According to r²SCAN, α-elemental gadolinium has a plasma energy of 3.04 eV, a root-mean-square Fermi velocity of 4.71 ×10⁵ m/s, a bulk resistivity × electron mean free path of 25.4 ×10⁻¹⁶ Ω m², an ω_p,min of 2.86 eV, a largest principal value of ω_p of 3.38 eV and a ρλ product along the best axis of 21.2 ×10⁻¹⁶ Ω m². At the r²SCAN level, Zr3PdS (Cmcm) shows a plasma energy of 3.04 eV, a root-mean-square Fermi velocity of 3.13 ×10⁵ m/s, a bulk resistivity × electron mean free path of 17.9 ×10⁻¹⁶ Ω m², an ω_p,min of 2.42 eV, a largest principal value of ω_p of 3.78 eV and a ρλ product along the best axis of 13.1 ×10⁻¹⁶ Ω m². According to r²SCAN, Ca8Ir2Ga (C2/m) has a plasma energy of 2.36 eV, a root-mean-square Fermi velocity of 2.73 ×10⁵ m/s, a bulk resistivity × electron mean free path of 26.5 ×10⁻¹⁶ Ω m², an ω_p,min of 2.25 eV, a largest principal value of ω_p of 2.51 eV and a ρλ product along the best axis of 23.5 ×10⁻¹⁶ Ω m². According to r²SCAN, NdRu2Si2 (I4/mmm) has a plasma energy of 4.74 eV, a root-mean-square Fermi velocity of 6.04 ×10⁵ m/s, a bulk resistivity × electron mean free path of 14.1 ×10⁻¹⁶ Ω m², an ω_p,min of 4.01 eV, a largest principal value of ω_p of 5.94 eV and a ρλ product along the best axis of 9.65 ×10⁻¹⁶ Ω m². According to r²SCAN, Sr2IrPd3Sb4 (P-4m2) has a plasma energy of 3.88 eV, a root-mean-square Fermi velocity of 5.04 ×10⁵ m/s, a bulk resistivity × electron mean free path of 18.0 ×10⁻¹⁶ Ω m², an ω_p,min of 1.53 eV, a largest principal value of ω_p of 4.63 eV and a ρλ product along the best axis of 12.7 ×10⁻¹⁶ Ω m². According to r²SCAN, NbPt5Zn4 (P4/mmm) has a plasma energy of 5.93 eV, a root-mean-square Fermi velocity of 8.27 ×10⁵ m/s, a bulk resistivity × electron mean free path of 12.2 ×10⁻¹⁶ Ω m², an ω_p,min of 5.80 eV, a largest principal value of ω_p of 6.18 eV and a ρλ product along the best axis of 11.2 ×10⁻¹⁶ Ω m². At the r²SCAN level, Am4NiCu3 (Pm) shows a plasma energy of 2.95 eV, a root-mean-square Fermi velocity of 3.12 ×10⁵ m/s, a bulk resistivity × electron mean free path of 20.6 ×10⁻¹⁶ Ω m², an ω_p,min of 2.64 eV, a largest principal value of ω_p of 3.25 eV and a ρλ product along the best axis of 17.3 ×10⁻¹⁶ Ω m². At the r²SCAN level, Ba4AuZn2 (Cmcm) shows a plasma energy of 1.88 eV, a root-mean-square Fermi velocity of 2.55 ×10⁵ m/s, a bulk resistivity × electron mean free path of 40.7 ×10⁻¹⁶ Ω m², an ω_p,min of 1.21 eV, a largest principal value of ω_p of 2.23 eV and a ρλ product along the best axis of 32.3 ×10⁻¹⁶ Ω m².